{"compound": "Ni3AgAl4", "space_group": "R3m", "method": "EAM (force field)", "conventional cell volume (hexagonal axes, Z = 3) [Å³]": 355.7}
{"compound": "Dy2Cu3Ga", "space_group": "#8", "method": "r2SCAN meta-GGA", "unit-cell volume [Å³]": 215.6, "number of atoms in the cell": 12}
{"compound": "Rb2AgSbI6", "space_group": "P4/mmm", "method": "MACE-MPA-0 (machine-learned potential)", "cell volume [Å³]": 450.2, "number of formula units Z": 1, "volume per atom [Å³]": 45.02}
{"compound": "Gd3Pd5RhIn3", "space_group": "#44", "method": "r2SCAN meta-GGA", "unit cell volume [Å³]": 465.4, "number of atoms in the cell": 24}
{"compound": "Kr (krypton)", "space_group": "#225", "method": "HSE06+D3", "unit cell volume [Å³]": 218.3, "number of atoms in the cell": 4}
{"compound": "La4Se7S", "space_group": "P1", "method": "HSE06 hybrid DFT", "conventional cell volume [Å³]": 307.4, "number of formula units Z": 1, "volume per atom [Å³]": 25.62}
{"compound": "stannite Cu2CdSnTe4", "method": "CHGNet 0.3.0+D3(BJ) (machine-learned potential)", "volume of the unit cell [Å³]": 475.0, "number of atoms in the cell": 16}
{"compound": "Ca2P", "space_group": "#58", "method": "DFT (PBEsol)", "cell volume [Å³]": 186.8, "number of formula units Z": 2}
{"compound": "LaHfZrN3", "space_group": "#11", "method": "r2SCAN meta-GGA", "cell volume (12 atoms) [Å³]": 167.4, "volume per atom [Å³]": 13.95}
{"compound": "Na2Cu5Si4O14", "space_group": "#2", "method": "r²SCAN+U", "unit cell volume [Å³]": 295.0, "number of atoms in the cell": 25, "volume per atom [Å³]": 11.80}
{"compound": "CaPtSi", "space_group": "#62", "method": "rev-vdW-DF2", "unit cell volume (12 atoms) [Å³]": 226.2}
{"compound": "La2Pd3PtGa4", "space_group": "#115", "method": "r2SCAN meta-GGA", "unit cell volume (Z = 1) [Å³]": 195.8}